Calculated properties

Within r²SCAN, Sr$_2$IrCuGa$_4$ (Amm2) is found to have an electric field gradient V$_{zz}$ at Cu of -2.03 ×10²¹ V/m², a magnitude of the Cu quadrupole coupling constant of 10.8 MHz and a frequency of the uppermost Cu NQR line of 5.43 MHz.

Na$_3$Lu(CO$_3$)$_3$ (Ama2) was studied in r²SCAN, where its electric field gradient V$_{zz}$ at Lu equals -5.20 ×10²¹ V/m², its η$_Q$(Lu) equals 0.61, its magnitude of the Lu quadrupole coupling constant equals 439 MHz and its frequency of the uppermost Lu NQR line equals 90.3 MHz.

Y$_2$CuGa$_3$ (Pmm2) was studied in r²SCAN, where its electric field gradient V$_{zz}$ at Cu equals 6.67 ×10²¹ V/m², its η$_Q$(Cu) equals 0.19, its magnitude of the Cu quadrupole coupling constant equals 35.5 MHz and its frequency of the uppermost Cu NQR line equals 17.8 MHz.

Within r²SCAN+rVV10, Na$_3$La$_2$CeTe$_6$ (C2/m) is found to have an electric field gradient V$_{zz}$ at La of 1.51 ×10²¹ V/m², a η$_Q$(La) of 0.03, a magnitude of the La quadrupole coupling constant of 7.52 MHz and a frequency of the uppermost La NQR line of 1.61 MHz.